First-principles data

compound  space group  method  remark  result
MnGeF6  Fm-3m  r²SCAN+SOC  -  magnetocrystalline anisotropy constant -0.053 MJ/m³; MAE -0.040 meV per magnetic atom
VNi6Pt  P-6m2  r²SCAN  -  bulk modulus B 215 GPa
ordered Cd0.75Zn0.25Se  I-42m  SevenNet-0 (machine-learned potential)  without LO-TO splitting  highest phonon wavenumber at q = 0 (without LO–TO splitting) 186 cm^-1
ordered Sn0.75Ge0.25O2  Immm  r²SCAN  -  average Bader charge of Sn 2.63 e; average Bader charge of Ge 2.55 e; average Bader charge of O -1.30 e
NiRuSi  Pnma  r²SCAN  -  bulk modulus B 259 GPa
SrY2Ni9  R-3m  r²SCAN  -  density of states at the Fermi energy 0.72 per eV per atom
Ag(111) on Mo2C(110) (ζ-Fe2N structure)  -  r²SCAN+rVV10  -  ideal work of separation (W_sep) 2.58 J/m²; min(W_sep, 2γ_metal) 2.48 J/m²; Young–Dupré contact angle 0 deg; film–substrate separation 2.08 Å
Mg2In  Immm  r²SCAN  -  imaginary part of the interband dielectric function at 3 eV 5.1; imaginary part of the interband dielectric function at 5 eV 0.87
BiInO2  P63/mmc  r²SCAN  -  average Bader charge of Bi 0.66 e; average Bader charge of In 1.91 e; average Bader charge of O -1.29 e
Mg2ZrIn4  I4/mmm  r²SCAN  -  mean Bader basin volume V_Bader of Mg 7.7 Å3; mean Bader basin volume V_Bader of Zr 19.5 Å3; mean Bader basin volume V_Bader of In 33.4 Å3
Ag2Cu2O3  I41/amd  r²SCAN and PBEsol+U  -  frequency of the strongest IR mode 481 cm^-1; infrared intensity IIR of the strongest IR-active phonon 593 km/mol; sum of IR intensities 2172 km/mol; highest infrared-active longitudinal optical mode frequency 652 cm^-1
KLiThSe3  Cmcm  r²SCAN+rVV10  without LO-TO splitting  highest phonon wavenumber at q = 0 (without LO–TO splitting) 422 cm^-1